Simulation summary

Q: What does DFT (r2SCAN) give for Rb$_{3}$Ca$_{2}$PuO$_{6}$ [C2/m, No. 12]?
A: The hole effective mass along [010] is 8.3 m_e, the m$_{h}$ at 10° to the (100) plane normal is 17 m_e and the effective mass of holes at 10° to the c-axis is 43 m_e.

Task: estimate the hybrid DFT (HSE06) result for the nitrogen-lithium pair (NO–LiZn) in InGaZnO$_{4}$ [P2/m, No. 10] (ordered alloy) (remark: Li_Zn–N_O(+4) has rearranged away from the named sites; Li_Zn–N_O(+4) may not be converged).
Answer: transition level (+4/+3) above E$_{v}$ 0.66 eV and transition level (+4/+3) below E$_{c}$ 2.32 eV

Task: estimate the DFT (r2SCAN) result for Ti4N3 [C2/m].
Answer: mean Bader charge on titanium atoms 1.40 e and mean Bader charge on nitrogen atoms -1.87 e

Q: What does DFT (r2SCAN) give for Cs$_{3}$Ag$_{2}$ScF$_{9}$ [P$\bar{3}$m1, No. 164]?
A: The magnetization M is 0.07 Bohr magnetons per atom.

Task: estimate the r²SCAN+U result for La$_{4}$NiMn$_{3}$O$_{12}$ [R$\bar{3}$, No. 148].
Answer: magnetization M 0.65 Bohr magnetons per atom

Task: estimate the DFT (r2SCAN) result for SrHfN$_{2}$ [P4/nmm, No. 129].
Answer: wavenumber of the most intense infrared band 447 cm⁻¹, intensity of the strongest IR band 3160 km/mol, total IR intensity 5448 km/mol and max. polar LO freq. 775 cm⁻¹

Task: estimate the DFT (r2SCAN) result for the (31$\bar{1}$) facet of Pr$_{2}$Rh$_{2}$Cu [C2/c, No. 15].
Answer: electron work function 3.14 eV

Task: estimate the DFT (r2SCAN) result for NbSiO$_{4}$ [I4$_{1}$/amd, No. 141].
Answer: electric field gradient V$_{zz}$ at Nb 16.2 ×10²¹ V/m², Nb-site field-gradient asymmetry parameter 0.00, modulus of the niobium nuclear quadrupole coupling e²Qq/h 125 MHz, highest pure quadrupole resonance frequency of niobium 20.8 MHz, electric field gradient V$_{zz}$ at Si -2.60 ×10²¹ V/m² and Si-site field-gradient asymmetry parameter 0.00